{"formula": "K5BrI4", "sg": "I4/mmm", "xc": "DFT-PBEsol", "volume of the unit cell [Å³]": 830.8, "number of atoms in the cell": 20}
{"formula": "HfO2", "sg": "Pbcn", "xc": "DFT (r2SCAN)", "volume of the unit cell [Å³]": 147.0, "number of formula units Z": 4}
{"formula": "orthorhombic Ca2MgTe3", "sg": "Immm", "xc": "DFT (r2SCAN)", "volume of the unit cell (12 atoms) [Å³]": 365.6}
{"formula": "rhombohedral ScAgSeTe", "sg": "R-3m", "xc": "DFT-PBEsol", "volume of the unit cell (hexagonal axes, Z = 6) [Å³]": 571.5, "volume per atom [Å³]": 23.81}
{"formula": "hexagonal Ti4PbC3", "sg": "P63/mmc", "xc": "PET-OMAD-S (machine-learned potential)", "volume of the unit cell [Å³]": 200.7, "number of formula units Z": 2}
{"formula": "tetragonal silicon(IV) oxide", "sg": "I41/amd", "xc": "MACE-MPA-0 (machine-learned potential)", "volume of the unit cell (108 atoms) [Å³]": 2208, "volume per atom [Å³]": 20.45}
{"formula": "ScTiVIr2", "sg": "I-4m2", "xc": "MACE-MPA-0 (machine-learned potential)", "remark": "doubtful: it relaxed to a cell whose proportions differ from the given one's by over 8%", "volume of the unit cell [Å³]": 178.7, "number of formula units Z": 2}
{"formula": "In2AlN3", "sg": "R3", "xc": "SevenNet-l3i5 (machine-learned potential)", "volume of the unit cell (hexagonal axes) [Å³]": 507.7, "number of atoms in the cell": 36}
{"formula": "tetragonal KClF", "sg": "I4/mmm", "xc": "DFT (r2SCAN)", "volume of the unit cell (12 atoms) [Å³]": 261.9, "volume per atom [Å³]": 21.83}
{"formula": "rhombohedral distrontium nitride", "sg": "R-3m", "xc": "rVV10", "volume of the unit cell (hexagonal axes) [Å³]": 264.8, "number of formula units Z": 3, "volume per atom [Å³]": 29.43}
{"formula": "tetragonal HfSiC2", "sg": "P-4m2", "xc": "DFT-PBE", "volume of the unit cell (Z = 1) [Å³]": 53.22, "volume per atom [Å³]": 13.31}
{"formula": "In3Al2As2Sb3", "sg": "Imm2", "xc": "DFT-PBE", "volume of the unit cell [Å³]": 618.3, "number of formula units Z": 2, "volume per atom [Å³]": 30.92}
{"formula": "tetragonal ScAu4", "sg": "I4/m", "xc": "r²SCAN+rVV10", "volume of the unit cell (10 atoms) [Å³]": 174.3}
{"formula": "NaCN4H3O", "sg": "Pmma", "xc": "r²SCAN+D3(BJ)", "volume of the unit cell (Z = 2) [Å³]": 198.8}
{"formula": "tetragonal RbCuC2", "sg": "P4/mmm", "xc": "AM05", "volume of the unit cell (4 atoms) [Å³]": 100.4}
{"formula": "cubic ZrCoNi4", "sg": "F-43m", "xc": "DFT (r2SCAN)", "volume of the unit cell [Å³]": 297.1, "number of atoms in the cell": 24}